Simulation summary

[DFT-r2SCAN] double perovskite OsFeCa₂O₆ (P2₁/c, No. 14), 189Os Mössbauer spectroscopy: Os isomer shift relative to a ¹⁸⁹Ir source = -0.17 mm/s
[r2SCAN+U] rhombohedral CsFeSe₂O₇ (R32, No. 155): theoretical Eg = 2.7 eV
[DFT-r2SCAN] cubic Co₂Ta₄C (Fd3̄m, No. 227), (Co_Ta + Ta_Co) defect complex, charge: 0: E_f (close antisite pair) = 1.44 eV
[ensemble Monte Carlo (on r2SCAN's valleys corrected by HSE06)] MgCdGe2As4 (I-4): electron ⟨v⟩ over the first 50 nm travelled at F = 100 kV/cm = 4.95 10⁷ cm/s, drift velocity of electrons in an electric field of 100 kV/cm = 0.56 10⁷ cm/s